Simulation summary

[r2SCAN] Zr8Co3Au in C222: total spin moment (SOC included) = 1.08 μB per formula unit
[r2SCAN] Sc₄Hf₃Zr in No. 12: total spin moment (SOC included) = 0.99 μB per formula unit
[r2SCAN] Rh3PtSn in P-1: total spin moment (SOC included) = 0.53 μB per formula unit
[r2SCAN] YHf2Sn in Cmcm: total spin moment (SOC included) = 0.16 μB per formula unit
[r2SCAN] Ba₈PtP₂ in No. 12: total spin moment (SOC included) = 1.92 μB per formula unit
[r2SCAN+rVV10] V₃Te₂ in No. 139: total spin moment (SOC included) = 0.75 μB per formula unit
[r2SCAN+rVV10] YSc₃Te₂ in No. 12: total spin moment (SOC included) = 1.12 μB per formula unit
[r2SCAN+rVV10] La₂Sc₂CBi₂ in No. 139: total spin moment (SOC included) = 1.32 μB per formula unit
[r2SCAN] Hf₃Mn₈Al in No. 8: total spin moment (SOC included) = 0.14 μB per formula unit